{"compound": "zinc-blende gallium monophosphide", "system": "Mn hopping between interstitial positions, 2+ charge state, unpaired electrons: 5", "method": "r²SCAN", "3D migration barrier [eV]": 0.92}
{"compound": "Sr6ScCr(BO3)6", "space_group": "R-3", "system": "at T = 300 K", "method": "r²SCAN+U", "lattice contribution to the thermal conductivity parallel to a [W m-1 K-1]": 2.4, "κph ∥ b [W m-1 K-1]": 2.4, "c-axis lattice thermal conductivity [W m-1 K-1]": 3.3}
{"compound": "VPd5", "space_group": "Cmmm", "system": "double counting: fixed, bands: r2scan, kelvin: 600", "method": "r²SCAN+DMFT at 600 K with a fixed double counting, paramagnetic", "theoretical paramagnetic-phase band gap from dynamical mean-field theory [eV]": 0.0}
{"compound": "CaB4O7", "space_group": "Pmn21", "system": "interstitial H, in the growth that favours it most", "method": "r²SCAN with HSE06 band edges", "energy of defect formation with the Fermi level at the gap centre [eV]": 2.09}
{"compound": "Sc6IrO12", "space_group": "R-3", "system": "interstitial O", "method": "r²SCAN", "binding energy for single-O insertion [eV]": -1.50, "relaxation volume of one O interstitial [Å3]": 9.7, "O-induced change in net cell magnetic moment (one atom added) [μ_B]": 0.00}
{"compound": "BaVO2(PO4)", "space_group": "P2_1/c", "system": "(010) slab, top layer O, then Ba, from the bulk band edges", "method": "HSE", "surface electron affinity [eV]": 3.52}
{"compound": "K2NaTlF6", "space_group": "Fm-3m", "system": "p-type transport", "method": "HSE06 with spin–orbit coupling", "remark": "The holes are so heavy that they may hop rather than move in bands, which the calculation assumes", "Seebeck coefficient α for a doping density of 1e+18/cm³ at 300 K [μV/K]": 860, "Seebeck coefficient α for a doping density of 1e+19/cm³ at 300 K [μV/K]": 662, "Seebeck coefficient α for a doping density of 1e+20/cm³ at 300 K [μV/K]": 464, "Seebeck coefficient α for a doping density of 1e+21/cm³ at 300 K [μV/K]": 265}
{"compound": "MgAu7", "space_group": "I4/mmm", "method": "r²SCAN", "ε2^inter(3 eV)": 9.1, "ε2^inter(5 eV)": 4.4}
{"compound": "Sr7La", "space_group": "Fm-3m", "method": "r²SCAN", "logarithmic derivative of the magnetic moment with respect to volume": 0.61, "bulk modulus [GPa]": 13.6}
{"compound": "Ga2SiS", "space_group": "I-42d", "system": "point defect Si(S)", "method": "r²SCAN with HSE06 band edges", "spectral width of the emission at T = 300 K (e⁻ capture, initial q = -1) [eV]": 0.26}
{"compound": "Be2GeSiP4", "space_group": "I-4", "system": "point defect Al(Ge)", "method": "r²SCAN with HSE06 band edges", "trap level Et − Ev (0/-) [eV]": 0.06, "trap depth Ec − Et (0/-) [eV]": 1.52}
{"compound": "orthorhombic LaYO3", "space_group": "Pnma", "system": "O vacancy, site 8d at 0.19 0.57 0.69", "method": "DD-RSH-CAM", "remark": "further charges may be stable", "300 K emission peak width (FWHM) for capture of a VBM hole by the +1 charge state [eV]": 0.62}